Calculated properties

| Compound | Symmetry | System | Method | Result | lab value |
|---|---|---|---|---|---|
| ZnGaAl4 | P21/m, No. 11 | - | DFT-r2SCAN | energy above hull (E_hull) 54 meV per atom; cohesive energy Ec 3.06 eV per atom; electronic density of states at the Fermi level N(EF) 0.35 per eV per atom; γ_bare 4.86 mJ/(mol K²); mass density 4.23 g/cm³ | - |
| Mg2Pt3Si5 | Cmc21, No. 36 | - | DFT-r2SCAN | energy above hull (E_hull) 112 meV per atom; cohesive energy Ec 4.89 eV per atom; electronic density of states at the Fermi level N(EF) 0.23 per eV per atom; γ_bare 5.3 mJ/(mol K²); mass density 8.19 g/cm³; heat of formation with spin-orbit effects included -0.507 eV per atom | - |
| RuIr3 | P-6m2, No. 187 | - | PBEsol+DMFT | Sommerfeld coefficient γ 11.280 mJ/(mol K²) | - |
| CoPd3 | P4/nmm, No. 129 | - | PBEsol+DMFT | Sommerfeld coefficient γ 72.60 mJ/(mol K²) | - |
| La4GePSe2 | P2/m, No. 10 | - | r2SCAN+rVV10 | energy above hull (E_hull) 0.0 meV per atom; cohesive energy Ec 5.65 eV per atom; electronic density of states at the Fermi level N(EF) 0.27 per eV per atom; γ_bare 5.20 mJ/(mol K²); mass density 5.89 g/cm³ | - |
| SrCeI4 | C2/c, No. 15 | - | r2SCAN+U | energy above hull (E_hull) 0.0 meV per atom; electronic density of states at the Fermi level N(EF) 0.50 per eV per atom; γ_bare 7.14 mJ/(mol K²); mass density 5.08 g/cm³; DOS(EF) (with SOC) 0.49 per eV per atom | - |
| Th2PbC | R-3m, No. 166 | element: Pb | r2SCAN, harmonic, at constant volume | harmonic vibrational heat capacity at 298 K calculated with r2SCAN 92.8 J/(mol K) | - |
| InS | Pnnm, No. 58 | - | DFT-r2SCAN | CV at 50 K 16.2 J/(mol K); CV at 100 K 30.0 J/(mol K); CV at 200 K 42.4 J/(mol K); CV at 298 K 46.2 J/(mol K); CV at 600 K 49.0 J/(mol K); CV at 1000 K 49.6 J/(mol K) | heat capacity = 11.502 cal/(mol K) (298 K) |